HSE06 hybrid DFT predicts that CdB12H12 (#9) has a calculated minimum direct energy gap of 4.76 eV and a calculated SOC-corrected band gap of 4.62 eV.
r2SCAN meta-GGA predicts that Ge_As in Th3P4-type Th3As4 (1 in every 16 substituted) has an a-axis length of 8.905 Å, a mean dopant-site bond length (CN = 9) of 3.164 Å and a lattice volume change on a per-atom basis of 0.013 %.